Calculated properties

B82 Ni$_2$In
functional: r2SCAN
unit cell volume: 81.93 Å³
number of atoms in the cell: 6

MgHfZrO$_5$ (No. 38)
functional: MACE-MPA-0 (machine-learned potential)
unit cell volume: 442.2 Å³
number of formula units Z: 4

Ba$_6$ZrSe$_6$S$_2$ (No. 139)
functional: PET-OMAD-S+D3(BJ) (machine-learned potential)
unit cell volume (30 atoms): 1006 Å³
volume per atom: 33.52 Å³

CaCu2O2 (I41/amd)
functional: r2SCAN
unit cell volume: 262.3 Å³
number of formula units Z: 4
volume per atom: 13.11 Å³

RbOH·H$_2$O (No. 36)
functional: r2SCAN+rVV10
unit cell volume: 275.5 Å³
number of atoms in the cell: 24

Ge$_2$Si (No. 156)
functional: PBE
unit cell volume: 135.2 Å³
number of formula units Z: 2
volume per atom: 22.53 Å³

Sc$_4$C$_3$N (No. 221)
functional: r2SCAN
unit cell volume (Z = 1): 100.1 Å³

PuMnH8 (P-4n2)
functional: r2SCAN
unit cell volume: 141.4 Å³
number of formula units Z: 2

L10 IrMn
functional: MACE-MPA-0 (machine-learned potential)
unit cell volume: 27.30 Å³
number of formula units Z: 1

Ba$_3$CaAg$_4$Se$_2$Te$_2$F$_4$ (No. 107)
functional: PBEsol
unit cell volume (32 atoms): 707.1 Å³
volume per atom: 22.10 Å³

LaSc$_3$H$_4$I$_8$ (No. 44)
functional: r2SCAN+D3(BJ)
unit cell volume: 811.1 Å³
number of formula units Z: 2

Mg$_2$VWO$_6$ (No. 1)
functional: r2SCAN+U
unit cell volume: 105.1 Å³
number of atoms in the cell: 10